Simulation summary

1. ordered Ta0.5Nb0.5S2 (space group #164): HSE06+D3(BJ) density of states within about 0.4 eV of the Fermi energy 0.560 states/eV per atom
2. L10 MnPd (space group #123): r²SCAN density of states within about 0.4 eV of the Fermi energy 0.324 states/eV per atom, largest local spin magnetic moment μ_spin 4.137 Bohr magnetons [expt.: MnPd (CuAuI type, P4/mmm): ordered moment = 4.4 μB (for Mn, 298 K, neutron diffraction)]
3. NPY10 (space group #10): PBEsol density of states within about 0.4 eV of the Fermi energy 1.194 states/eV per atom
4. AgAu8Sn2 (space group #12): SG4 density of states within about 0.4 eV of the Fermi energy 0.295 states/eV per atom
5. Al6Rh5Ru (space group #65): WC density of states within about 0.4 eV of the Fermi energy 0.179 states/eV per atom
6. Co3Cu8 (space group #12): PBEsol density of states within about 0.4 eV of the Fermi energy 0.761 states/eV per atom, spin polarization around the Fermi energy -58.96 %, largest local spin magnetic moment μ_spin 1.690 Bohr magnetons
7. L10 IrMn, +5.4% shear strain between [110] and [001]: mBEEF density of states within about 0.4 eV of the Fermi energy 1.065 states/eV per atom, largest local spin magnetic moment μ_spin 3.194 Bohr magnetons, ΔE vs. the undeformed cell 19.15 meV atom⁻¹, τ 8.783 GPa
8. Ti4C3Ge (space group P63/mmc), Hf substituting for Ti (6-fold site), 12.5% Hf: HSE06 density of states within about 0.4 eV of the Fermi energy 0.229 states/eV per atom